Computed values

| compound | space group | functional | result |
|---|---|---|---|
| Ta4GeSi7 | Pmm2 | r2SCAN | volume of the conventional unit cell 176.4 Å³; number of atoms in the cell 12 |
| HoRh3Si2 | P6/mmm | r2SCAN | volume of the conventional unit cell 94.50 Å³; number of atoms in the cell 6 |
| HfSi<sub>7</sub>C<sub>8</sub> | Pm, monoclinic | r2SCAN | volume of the conventional unit cell (16 atoms) 175.9 Å³ |
| C<sub>12</sub>H<sub>12</sub>N<sub>2</sub>Po<sub>2</sub> | P-1, triclinic | rVV10 | volume of the conventional unit cell 323.5 Å³; number of atoms in the cell 28 |
| Ti<sub>3</sub>Se<sub>7</sub> | P-1, triclinic | r2SCAN+rVV10 | volume of the conventional unit cell 442.6 Å³; number of formula units Z 2; volume per atom 22.13 Å³ |
| AgMgAuSn | F-43m, cubic | rev-vdW-DF2 | volume of the conventional unit cell 312.4 Å³; number of formula units Z 4 |
| Mg<sub>2</sub>ZnHgSe<sub>2</sub>Te<sub>2</sub> | Amm2, orthorhombic | MACE-MPA-0 (machine-learned potential) | volume of the conventional unit cell (16 atoms) 488.4 Å³; volume per atom 30.53 Å³ |
| Sr<sub>3</sub>MgFe<sub>2</sub>O<sub>9</sub> | P3m1, trigonal | HSE06 | volume of the conventional unit cell 169.3 Å³; number of formula units Z 1 |